Calculated properties

r2SCAN meta-GGA run on BaAu (P63/mmc, #194) finished: near-Fermi-level density of states (DOS, window half-width ≈ 0.2 eV) = 0.632 states/eV per atom, Fermi velocity averaged over the Fermi surface = 4.858 10⁵ m/s, free-carrier plasma energy averaged over all directions = 3.827 eV, intraband plasma energy for polarisation parallel to the basal plane = 2.772 eV, Drude plasma frequency for light polarized along c = 5.344 eV, ⟨ρλ⟩ (orientational average) = 20.45 10⁻¹⁶ Ω m²
r²SCAN+rVV10 run on Ca5In2Sb6 (Pbam, #55) finished: E_f = -0.9 eV/atom
HSE06+BSE run on COTe (R3m, #160) finished: binding energy of the first direct exciton = 2.804 eV, lowest dipole-allowed exciton energy = 3.312 eV
r2SCAN meta-GGA run on BaMg2Hf2O7 (I4/mmm, #139) finished: band-gap shift per unit pressure = 12.2 meV/GPa, calculated dE_g/d ln V = -1.96 eV, calculated direct-gap volume deformation potential a_V = -0.77 eV, bulk modulus (K) = 160 GPa
r²SCAN with HSE06 band edges run on LaSbO4 (P21/c), Sb on La's site, in the growth that favours it most (remark: further charges may be stable) finished: formation energy at the VBM for charge state +2 = -3.63 eV, formation energy at the VBM for charge state +1 = -1.17 eV, formation energy at the VBM for charge state 0 = 0.65 eV
Boltzmann equation in r²SCAN run on MnIr2Se4 (Fd-3m, #227), temperature: 300 finished: ⟨Γ/ω⟩ (phonon BTE, r2SCAN, 300 K) = 0.32 %, off-diagonal share of the lattice thermal conductivity at room temperature from r2SCAN Boltzmann transport = 0.87 %
r2SCAN meta-GGA run on Pd5AgTe (P4/mmm, #123) finished: optical reflectivity R at 450 nm = 58 %, optical reflectivity R at 550 nm = 60 %, optical reflectivity R at 633 nm = 61 %, optical reflectivity R at 650 nm = 61 %
r2SCAN meta-GGA run on Mg2TiNi2 (P-3m1, #164) finished: net magnetization = 0.0 μ_B/atom
r2SCAN meta-GGA run on Li3FeCuH6 (R-3m) finished: net magnetization = 0.0 μ_B/atom
LAK run on BeAl2O4 (Pnma) finished: C33 = 536 GPa, C44 = 152 GPa, C66 = 149 GPa
HSE06 hybrid DFT run on ScZrRuCo (P4mm, #99), -1.2% biaxial strain in the (100) plane finished: calculated bandgap = 0.0 eV
r2SCAN meta-GGA run on Ca3Ag7Al2 (R-3m, #166) finished: resistivity–mean free path product along the worst axis = 20.6 ×10⁻¹⁶ Ω m²
r2SCAN meta-GGA run on CsTiTeSe (Cc) finished: mean atomic volume = 40 Å^3/atom
r2SCAN meta-GGA run on Sr4Be2ZrSi3O14 (Cm, #8) finished: ρ_calc = 4.02 g cm⁻³, E_coh = 6.30 eV/atom
r²SCAN+rVV10 run on BaBi2US6 (R-3, #148) finished: E_above_hull = 132 meV atom⁻¹, E_coh = 4.35 eV/atom, ρ_calc = 5.21 g cm⁻³, formation enthalpy with spin-orbit coupling = -1.112 eV/atom
r²SCAN+rVV10 run on tetradymite-type Sb2Te2Se (R-3m) finished: thermal pressure coefficient along the a axis at room temperature = 1.9 MPa/K, thermal pressure coefficient along the b axis at room temperature = 1.9 MPa/K, temperature derivative of thermal pressure in the c direction at room temperature = 1.1 MPa/K
r²SCAN+U run on Pr3MoO7 (P212121, #19) finished: average on-site plus induced spin moment μ_s per Mo = 1 μB
SCAN+rVV10 run on In6GaP3As4 (R3m, #160) finished: E_f = -0.3 eV/atom
r2SCAN meta-GGA run on HfAgIn (Pmmn, #59) finished: calculated bandgap = 0.0 eV
r2SCAN meta-GGA run on TiV5Ga2 (R3m, #160) finished: ρ_calc = 6.39 g cm⁻³, energy relative to competing phases = 38 meV atom⁻¹, E_coh = 4.47 eV/atom, D(E_F) = 0.42 per eV per atom
HSE06 hybrid DFT run on MnInSi (Pnma, #62) finished: mean atomic volume = 15 Å^3/atom
r²SCAN+U run on Sr2MnGaO5 (Fmmm, #69) finished: K_0 = 121 GPa
r2SCAN meta-GGA run on Ca2PdP3 (Fmmm) finished: unscreened intraband plasma energy = 3.40 eV, smallest principal value of unscreened ħω_p = 1.71 eV, energy of the lowest plasmon mode = 14.67 eV, solar absorptance at zero transmittance = 59 %, daylight transmittance of a 10 nm film = 36 %, hyperbolic window width = 0.53 eV
HSE06+SOC run on yttrium pentaphosphide (P21/m, #11) finished: σ/τ at zero doping and T = 600 K = 0.0043 ×10¹⁸ per Ω m s, σ/τ at zero doping and T = 900 K = 0.078 ×10¹⁸ per Ω m s
r2SCAN meta-GGA run on langasite-type La3Zn3Ge2SbO14 finished: lanthanum electric field gradient (V_zz) = -14.0 ×10²¹ V/m², asymmetry parameter of the electric field gradient at La = 0.40, magnitude of C_Q(La) = 69.8 MHz, highest nuclear quadrupole resonance frequency of lanthanum = 14.7 MHz, zinc electric field gradient (V_zz) = -6.96 ×10²¹ V/m², asymmetry parameter of the electric field gradient at Zn = 0.23
DFT (PBEsol) run on AuB4 (R-3m, #166) finished: calculated bandgap = 0.0 eV
PET-OMat-S (machine-learned potential) run on chalcopyrite zinc germanium diarsenide, +1.2% biaxial strain in the (110) plane finished: lowest zone-center optical phonon frequency (negative if imaginary) = 73.40 cm⁻¹
DFT (PBEsol) run on sodium aurate (Cmcm, #63), +2% uniaxial strain along [010] finished: mean atomic volume = 15 Å^3/atom
r²SCAN+U run on NiMn15O32 (R-3m, #166) finished: magnetization = 1.00 T
HSE06+SOC run on ZnGa2Te4 (P-42m), electrons finished: Seebeck coefficient S at room temperature and doping concentration 1e+18 cm⁻³ = -359 uV/K, Seebeck coefficient S at room temperature and doping concentration 1e+19 cm⁻³ = -193 uV/K, Seebeck coefficient S at room temperature and doping concentration 1e+20 cm⁻³ = -80 uV/K
r2SCAN meta-GGA run on Zr6IrZn5 (Cmmm, #65) finished: elastic tensor component C11 = 207 GPa, elastic tensor component C12 = 61.3 GPa, elastic tensor component C13 = 109 GPa, elastic tensor component C22 = 208 GPa, elastic tensor component C23 = 110 GPa, elastic tensor component C33 = 160 GPa
r2SCAN meta-GGA run on Sr2PdZn5 (Cmcm, #63) finished: unscreened intraband plasma energy = 3.60 eV, smallest principal value of unscreened ħω_p = 3.17 eV, energy of the lowest plasmon mode = 10.37 eV, quasi-static Q_LSPR (−ε_1/ε_2) at 633 nm = 0.76, solar absorptance at zero transmittance = 29 %, daylight transmittance of a 10 nm film = 27 %